Calculated properties

- Ac₂TiVO₆ (P2₁/c, no. 14): r2SCAN+U energy separation to the next valence band of the same spin 0.10 eV
- CsLiNpCl₆ (P3̄1c, no. 163): r2SCAN+rVV10 energy separation to the next valence band of the same spin 0.00 eV, separation of the valence-band edges of the two spin channels 1.15 eV
- BaRhAsO₆ (P312, no. 149): r²SCAN energy separation to the next valence band of the same spin 0.30 eV
- CsLuMnO₃ (Cmcm, no. 63): r2SCAN+U energy separation to the next valence band of the same spin 0.00 eV
- Cu₂NiF₆ (C2/c, no. 15): r2SCAN+U energy separation to the next valence band of the same spin 0.02 eV
- Cs2InCrCl6 (Fm-3m): r2SCAN+U+rVV10 energy separation to the next valence band of the same spin 0.74 eV
- MgMnTe2 (R3m): r2SCAN+rVV10 energy separation to the next valence band of the same spin 0.09 eV
- La₇ZnCl₁₂ (R3̄, no. 148): r2SCAN+rVV10 energy separation to the next valence band of the same spin 0.03 eV